amorphous Te₀.₈₉Si₀.₁₁ by r2SCAN+rVV10 (remark: a learned potential made the glass) -> density 5.33 g/cm³
GeNbCl₈ (space group Cmmm) by r2SCAN+rVV10 -> density 2.83 g/cm³, energy above competing phases 15 meV/atom, cohesive energy 3.48 eV/atom
Ti₃RuGa₂Ge₃ (space group P1) by r2SCAN meta-GGA -> density 6.82 g/cm³, energy above competing phases 47 meV/atom, cohesive energy 4.73 eV/atom, states at Fermi level 0.38 per eV per atom
Co₂FeS₄ (space group Fd3̄m) by r2SCAN meta-GGA -> density 4.65 g/cm³
amorphous silicon calcium oxynitride (Ca/(Si+Ca) = 0.14, N/(N+O) = 0.59) by r2SCAN+rVV10 (remark: a learned potential made the glass) -> density 2.81 g/cm³
amorphous Hf32Ta27Bi24Zr17 oxide by r2SCAN+rVV10 (remark: a learned potential made the glass) -> density 8.052 g/cm³, Young's modulus 96.560 GPa, mean coordination of the cations 5.959, mean bond length 2.122 Å, formation energy -3.023 eV/atom
amorphous Fe₀.₅₁Co₀.₃₄B₀.₁₅ by r2SCAN meta-GGA (remark: a learned potential made the glass) -> density 7.81 g/cm³
amorphous Si₀.₅₈Y₀.₃₁Al₀.₁₁O₁.₇₉ by a learned potential -> density 3.233 g/cm³, number density 72.000 atoms/nm³, mean coordination of the cations 4.800
CdSbO₃ (space group R3) by r2SCAN meta-GGA -> density 6.93 g/cm³, energy above competing phases 120 meV/atom, cohesive energy 3.77 eV/atom
CuRuO₅ (space group P2/m) by r2SCAN+rVV10 -> density 5.31 g/cm³, energy above competing phases 43 meV/atom, cohesive energy 4.34 eV/atom
scheelite-type AgTcO₄ (space group I4₁/a) by r2SCAN meta-GGA -> density 5.52 g/cm³, energy above competing phases -154 meV/atom, cohesive energy 4.64 eV/atom
La16NiAu23Al7At (space group P1) by r2SCAN meta-GGA -> density 10.27 g/cm³, energy above competing phases 52 meV/atom, states at Fermi level 0.59 per eV per atom